DFT results

Calculations on ZrTi₂Ru (P4/mmm) with the learned potential PET-MAD, at its own relaxed structure and not DFT's yield a MLIP-relaxed volume of 17.46 Å³/atom, a ML-potential energy of formation for structures optimised with the same potential of -0.421 eV atom⁻¹ and a machine-learned force field energy above the hull of competing phases at MLFF-optimised geometries of 35 meV per atom.
Calculations on EuMn₂B₆ (Immm) with r2SCAN yield an enthalpy of formation of -0.50 eV atom⁻¹.
With r2SCAN, we obtain for KSnN (P63mc) a r2SCAN starting-point direct band gap of 1.67 eV.
With MACE-MPA-0 (machine-learned potential), we obtain for Zr₃Ru₂WSi₃ (Amm2) (remark: doubtful: the cell and its end members may not have kept one structure) a ΔE_mix vs. P6̄2m ZrRuSi and P6̄2m ZrWSi of -1.402 meV per atom.